[r2SCAN+rVV10] Ir7N2 (iridium nitride) (P-3m1, no. 164): unit cell volume = 115.0 Å³, number of formula units Z = 1, volume per atom = 12.78 Å³
[DFT-PBEsol] intermetallic SrPd5 (P6/mmm, no. 191): cell volume (6 atoms) = 108.4 Å³
[DFT-r2SCAN] Co3Al2GeO8 (Imm2) (remark: doubtful): conventional cell volume = 273.8 Å³, number of atoms in the cell = 28
[B3LYP] B32 LiIn: cell volume (Z = 8) = 330.9 Å³
[r2SCAN+D3(BJ)+SOC] GaAl3N2P2 (Cmm2, no. 35): unit cell volume = 236.8 Å³, number of formula units Z = 2
[DFT-r2SCAN] Li2RaSiSe4 (I-42m, no. 121): unit-cell volume = 419.8 Å³, number of formula units Z = 2
[DFT-r2SCAN] CsHF (C2/m, no. 12): unit cell volume (12 atoms) = 282.6 Å³
[DFT-PBEsol] In2AsP (Pmn21, no. 31): unit cell volume = 214.0 Å³, number of formula units Z = 2, volume per atom = 26.75 Å³
[r2SCAN+rVV10] intermetallic NiCu4Al5 (P4/mmm, no. 123): unit-cell volume (Z = 1) = 125.6 Å³
[DFT (LDA)] intermetallic TaMoCo4Ni2 (Amm2, no. 38): cell volume (16 atoms) = 178.1 Å³
[DFT-r2SCAN] intermetallic K2Hg7 (P-3m1, no. 164): unit cell volume = 264.8 Å³, number of atoms in the cell = 9
[DFT-PBEsol] intermetallic TaCo2In (P4/mmm, no. 123): unit cell volume = 57.25 Å³, number of formula units Z = 1
[r2SCAN+rVV10] intermetallic Au6InAl2 (I4/mmm, no. 139): unit-cell volume (Z = 2) = 307.1 Å³
[DFT-r2SCAN] B7P2AsSb4 (R3m): unit-cell volume (hexagonal axes, Z = 3) = 657.6 Å³
[DFT-HSE06] YNaSTe (Cmmm): unit cell volume = 421.1 Å³, number of formula units Z = 4
[DFT-HSE06] NaBeH3 (R-3c): unit cell volume (hexagonal axes) = 356.7 Å³, number of formula units Z = 6
[DFT-r2SCAN] CaRuPdSi2 (calcium ruthenium palladium silicide) (I-4m2, no. 119): cell volume V = 168.8 Å³, number of atoms in the cell = 10
[r2SCAN+D4] Cu8O2SeS (F-43m, no. 216): cell volume V (48 atoms) = 785.1 Å³
[r2SCAN+U+rVV10] orthorhombic vanadium(III) orthophosphate (Cmcm, no. 63): cell volume V (24 atoms) = 254.6 Å³
[DFT-r2SCAN] TlPuO4 (thallium plutonium oxide) (P21/c, no. 14): cell volume = 201.2 Å³, number of atoms in the cell = 12
[DFT-r2SCAN] SrPdS2 (strontium palladium sulfide) (Cmcm, no. 63): cell volume V (16 atoms) = 376.0 Å³
[PET-OMAD-S+D3(BJ) (machine-learned potential)] YScSi2O7 (C2, no. 5): cell volume = 262.1 Å³, number of formula units Z = 2
[PET-OMat (a learned potential that was trained on PBE), at its own relaxed structure and not DFT's] orthorhombic diruthenium trisilicide: unit-cell volume = 559.2 Å³, number of atoms in the cell = 40
[Stillinger-Weber (force field)] CdHg4Se4Te (I-4m2): conventional cell volume = 582.0 Å³, number of atoms in the cell = 20, volume per atom = 29.10 Å³
[DFT-r2SCAN] Cu2PdSi (Cmcm): cell volume V (Z = 4) = 203.7 Å³, volume per atom = 12.73 Å³
[DFT-PBEsol] Sc2InN3 (I4/mmm): unit cell volume = 139.8 Å³, number of formula units Z = 2, volume per atom = 11.65 Å³
[r2SCAN+rVV10] Sr4Te2SeS (P2/m, no. 10): cell volume = 261.8 Å³, number of formula units Z = 1
[MACE-MPA-0 (machine-learned potential)] NaAlTe2 (sodium aluminum telluride) (R-3m, no. 166): conventional cell volume (hexagonal axes) = 325.8 Å³, number of atoms in the cell = 12
[DFT-HSE06] V2CSn (R-3m, no. 166): volume of the conventional unit cell (hexagonal axes) = 163.0 Å³, number of formula units Z = 3
[DFT-r2SCAN] intermetallic Y4RuIn2 (C2/m, no. 12): volume of the conventional unit cell = 376.3 Å³, number of atoms in the cell = 14
[r2SCAN+U+rVV10] Cs2NaCrBr6 (cesium sodium chromium bromide) (P-3m1, no. 164): unit cell volume (10 atoms) = 324.6 Å³, volume per atom = 32.46 Å³
[DFT-PBEsol] Na2YBiSe4 (P2/m): volume of the conventional unit cell (8 atoms) = 205.6 Å³